Computed values

Compound & Symmetry & Case & Theory & Remark & Result \\
\hline
SrAu2Cd & R-3m, no. 166 & - & SevenNet-0 (machine-learned potential) & - & G_VRH 15.00 GPa; polycrystalline Young's modulus (Hill) 41.12 GPa; single-crystal elastic constant C11 84.98 GPa; single-crystal elastic constant C12 53.42 GPa; single-crystal elastic constant C13 38.06 GPa; single-crystal elastic constant C33 61.30 GPa \\
ZnHfO3 & R3c, no. 161 & - & MACE-MPA-0 (machine-learned potential) & doubtful & G_VRH 86.80 GPa; polycrystalline Young's modulus (Hill) 225.4 GPa; ν (Hill average) 0.299; longitudinal acoustic velocity (polycrystalline average) 6.134 km/s; transverse sound velocity v_t of the polycrystalline aggregate 3.287 km/s; Debye temperature from elastic constants 476.5 K \\
Co5Zn3 & Cmmm & - & MACE-MPA-0 (machine-learned potential) & - & G_VRH 44.92 GPa; polycrystalline Young's modulus (Hill) 123.3 GPa; ν (Hill average) 0.373; longitudinal acoustic velocity (polycrystalline average) 5.088 km/s; transverse sound velocity v_t of the polycrystalline aggregate 2.289 km/s; Debye temperature from elastic constants 336.8 K \\
ZrMoN2 & R-3m, no. 166 & - & MACE-MPA-0 (machine-learned potential) & - & G_VRH 69.41 GPa; polycrystalline Young's modulus (Hill) 188.8 GPa; single-crystal elastic constant C11 322.4 GPa; single-crystal elastic constant C12 179.4 GPa; single-crystal elastic constant C13 187.9 GPa; single-crystal elastic constant C33 272.7 GPa \\
RhCo2Ir2Al5 & P4/mmm, no. 123 & fixed RhCo2Ni2Al5 cell & MACE-MPA-0 (machine-learned potential) & - & G_VRH 144.7 GPa; polycrystalline Young's modulus (Hill) 373.4 GPa; single-crystal elastic constant C11 474.8 GPa; single-crystal elastic constant C12 207.9 GPa; single-crystal elastic constant C13 216.3 GPa; single-crystal elastic constant C33 448.5 GPa \\
Na2SiSTe2 & I4mm & - & PET-OMat-S (machine-learned potential) & - & G_VRH 6.61 GPa; polycrystalline Young's modulus (Hill) 18.33 GPa; ν (Hill average) 0.386; longitudinal acoustic velocity (polycrystalline average) 3.201 km/s; transverse sound velocity v_t of the polycrystalline aggregate 1.377 km/s; Debye temperature from elastic constants 151.3 K \\
TaFePd4 & Cmmm & - & MACE-MPA-0 (machine-learned potential) & - & G_VRH 70.16 GPa; polycrystalline Young's modulus (Hill) 184.6 GPa; max. Γ phonon freq. (computed cell) 205.4 1/cm; ν (Hill average) 0.315; longitudinal acoustic velocity (polycrystalline average) 4.627 km/s; transverse sound velocity v_t of the polycrystalline aggregate 2.403 km/s \\
Sr4PbTe4Se & Cm, no. 8 & - & SevenNet-l3i5 (machine-learned potential) & - & G_VRH 16.11 GPa; polycrystalline Young's modulus (Hill) 41.39 GPa; max. Γ phonon freq. (computed cell) 117.3 1/cm; mixing energy relative to Sr4PbSe5 and Sr4PbTe5 in the I4/m structure 9.677 meV/atom; ν (Hill average) 0.285; longitudinal acoustic velocity (polycrystalline average) 3.206 km/s \\
WTiNb2C4 & Pmm2, no. 25 & - & SevenNet-0 (machine-learned potential) & - & G_VRH 125.2 GPa; polycrystalline Young's modulus (Hill) 328.4 GPa; ν (Hill average) 0.311; longitudinal acoustic velocity (polycrystalline average) 7.260 km/s; transverse sound velocity v_t of the polycrystalline aggregate 3.801 km/s; Debye temperature from elastic constants 566.7 K \\
Cd4S2SeTe & Amm2, no. 38 & - & PET-OMat-S (machine-learned potential) & - & G_VRH 14.42 GPa; polycrystalline Young's modulus (Hill) 39.04 GPa; ν (Hill average) 0.354; longitudinal acoustic velocity (polycrystalline average) 3.544 km/s; transverse sound velocity v_t of the polycrystalline aggregate 1.687 km/s; Debye temperature from elastic constants 182.8 K \\
CaNbP2 & R-3m, no. 166 & - & PET-OMAD-S (machine-learned potential) & - & G_VRH 59.15 GPa; polycrystalline Young's modulus (Hill) 147.8 GPa; single-crystal elastic constant C11 172.9 GPa; single-crystal elastic constant C12 45.57 GPa; single-crystal elastic constant C13 73.40 GPa; single-crystal elastic constant C33 156.3 GPa \\
Ti2Se3 & P21/m, no. 11 & - & PET-OMat-S (machine-learned potential) & - & G_VRH 34.26 GPa; polycrystalline Young's modulus (Hill) 85.02 GPa; ν (Hill average) 0.241; longitudinal acoustic velocity (polycrystalline average) 4.324 km/s; transverse sound velocity v_t of the polycrystalline aggregate 2.526 km/s; Debye temperature from elastic constants 304.4 K \\
Sc4NO3 & Pm-3m & - & SevenNet-l3i5 (machine-learned potential) & - & G_VRH 84.14 GPa; polycrystalline Young's modulus (Hill) 219.2 GPa; single-crystal elastic constant C11 358.1 GPa; single-crystal elastic constant C12 99.07 GPa; single-crystal elastic constant C44 62.59 GPa; ν (Hill average) 0.303 \\
Ba3Sc4O9 & R-3m, no. 166 & - & rigid-ion Morse (force field) & - & G_VRH 64.24 GPa; polycrystalline Young's modulus (Hill) 165.5 GPa; single-crystal elastic constant C11 239.0 GPa; single-crystal elastic constant C12 88.10 GPa; single-crystal elastic constant C13 64.76 GPa; single-crystal elastic constant C33 258.1 GPa \\
LiCdAlTe3 & Cm, no. 8 & - & MACE-MPA-0 (machine-learned potential) & - & G_VRH 12.94 GPa; polycrystalline Young's modulus (Hill) 33.77 GPa; ν (Hill average) 0.305; longitudinal acoustic velocity (polycrystalline average) 3.193 km/s; transverse sound velocity v_t of the polycrystalline aggregate 1.691 km/s; Debye temperature from elastic constants 176.6 K \\
Cu2O3 & Fdd2 & - & PET-OMAD-S (machine-learned potential) & - & G_VRH 47.93 GPa; polycrystalline Young's modulus (Hill) 124.7 GPa; ν (Hill average) 0.300; longitudinal acoustic velocity (polycrystalline average) 5.303 km/s; transverse sound velocity v_t of the polycrystalline aggregate 2.833 km/s; Debye temperature from elastic constants 441.2 K \\
PdAg4Sn & C2/m & - & MACE-MPA-0 (machine-learned potential) & - & G_VRH 22.05 GPa; polycrystalline Young's modulus (Hill) 60.66 GPa; ν (Hill average) 0.375; longitudinal acoustic velocity (polycrystalline average) 3.333 km/s; transverse sound velocity v_t of the polycrystalline aggregate 1.489 km/s; Debye temperature from elastic constants 189.9 K \\
HgVO3 & P-1, no. 2 & - & r2SCAN+D3(BJ) & - & G_VRH 22.03 GPa; polycrystalline Young's modulus (Hill) 57.88 GPa; ν (Hill average) 0.314 \\
Zn2Hg2STe3 & R3m & - & MACE-MPA-0 (machine-learned potential) & - & G_VRH 17.06 GPa; polycrystalline Young's modulus (Hill) 45.02 GPa; single-crystal elastic constant C11 67.77 GPa; single-crystal elastic constant C12 30.06 GPa; single-crystal elastic constant C13 24.92 GPa; single-crystal elastic constant C33 79.34 GPa \\
ordered CrBr3.5Cl0.5 & Cm, no. 8 & - & rVV10 & - & G_VRH 8.12 GPa; polycrystalline Young's modulus (Hill) 21.03 GPa; highest spin moment of any atom 2.627 μB; ν (Hill average) 0.295 \\
Y2CI2 & P-3m1, no. 164 & - & SevenNet-l3i5+D3(BJ) (machine-learned potential) & - & G_VRH 19.34 GPa; polycrystalline Young's modulus (Hill) 50.04 GPa; single-crystal elastic constant C11 97.34 GPa; single-crystal elastic constant C12 33.29 GPa; single-crystal elastic constant C13 15.64 GPa; single-crystal elastic constant C33 57.81 GPa \\
AlGaS2Te & Pmm2, no. 25 & (2,2) superlattice & PBEsol & - & G_VRH 20.10 GPa; polycrystalline Young's modulus (Hill) 48.62 GPa; median of the optical transition energies 5.176 eV; ν (Hill average) 0.210; longitudinal acoustic velocity (polycrystalline average) 3.778 km/s; transverse sound velocity v_t of the polycrystalline aggregate 2.290 km/s \\
Al2B3P4As & R3m & - & SevenNet-l3i5 (machine-learned potential) & - & G_VRH 55.15 GPa; polycrystalline Young's modulus (Hill) 140.7 GPa; single-crystal elastic constant C11 163.7 GPa; single-crystal elastic constant C12 54.68 GPa; single-crystal elastic constant C13 64.03 GPa; single-crystal elastic constant C33 279.5 GPa \\
MnPd4Ni & P-1, no. 2 & - & MACE-MPA-0 (machine-learned potential) & - & G_VRH 49.80 GPa; polycrystalline Young's modulus (Hill) 134.4 GPa; max. Γ phonon freq. (computed cell) 210.8 1/cm; ν (Hill average) 0.349; longitudinal acoustic velocity (polycrystalline average) 4.591 km/s; transverse sound velocity v_t of the polycrystalline aggregate 2.211 km/s \\
Mn3Fe3Co2 & P21/m, no. 11 & (2,2) superlattice & PET-OMat-S (machine-learned potential) & - & G_VRH 132.2 GPa; polycrystalline Young's modulus (Hill) 314.5 GPa; ν (Hill average) 0.190; longitudinal acoustic velocity (polycrystalline average) 6.179 km/s; transverse sound velocity v_t of the polycrystalline aggregate 3.823 km/s; Debye temperature from elastic constants 576.2 K \\
InGaV2O8 & C2/m, no. 12 & - & PBEsol & - & G_VRH 49.89 GPa; polycrystalline Young's modulus (Hill) 126.8 GPa; ν (Hill average) 0.271; longitudinal acoustic velocity (polycrystalline average) 5.882 km/s; transverse sound velocity v_t of the polycrystalline aggregate 3.297 km/s \\
Sc2SnSb & R-3m & - & SevenNet-0 (machine-learned potential) & doubtful: it relaxed to a cell whose proportions differ from the given one's by over 8% & G_VRH 12.89 GPa; polycrystalline Young's modulus (Hill) 36.16 GPa; single-crystal elastic constant C11 68.28 GPa; single-crystal elastic constant C12 48.36 GPa; single-crystal elastic constant C13 62.21 GPa; single-crystal elastic constant C33 102.8 GPa \\
TiVMo2O6 & R3, no. 146 & - & PET-OMat-S (machine-learned potential) & doubtful: the cell is unstable against strain in DFT & G_VRH 68.96 GPa; polycrystalline Young's modulus (Hill) 181.6 GPa; single-crystal elastic constant C11 255.3 GPa; single-crystal elastic constant C12 124.8 GPa; single-crystal elastic constant C13 126.6 GPa; single-crystal elastic constant C33 221.2 GPa \\
BeMgSn2Sb4 & I-42m, no. 121 & - & PET-OMat-S+D3(BJ) (machine-learned potential) & - & G_VRH 21.29 GPa; polycrystalline Young's modulus (Hill) 55.14 GPa; single-crystal elastic constant C11 68.45 GPa; single-crystal elastic constant C12 34.99 GPa; single-crystal elastic constant C13 36.05 GPa; single-crystal elastic constant C33 54.60 GPa \\
Al7P3Bi2Sb2 & R3m, no. 160 & - & PBEsol & - & G_VRH 28.91 GPa; polycrystalline Young's modulus (Hill) 74.33 GPa; single-crystal elastic constant C11 98.08 GPa; single-crystal elastic constant C12 39.18 GPa; single-crystal elastic constant C13 31.68 GPa; single-crystal elastic constant C33 118.7 GPa \\
Au2AlGaO4 & R-3m & - & PBEsol & - & G_VRH 66.33 GPa; polycrystalline Young's modulus (Hill) 177.6 GPa; single-crystal elastic constant C11 283.0 GPa; single-crystal elastic constant C12 102.2 GPa; single-crystal elastic constant C13 111.8 GPa \\
PbB2S4 & I422, no. 97 & - & r²SCAN & - & G_VRH 28.56 GPa; polycrystalline Young's modulus (Hill) 72.52 GPa; single-crystal elastic constant C11 77.64 GPa; single-crystal elastic constant C12 35.40 GPa; single-crystal elastic constant C13 23.81 GPa \\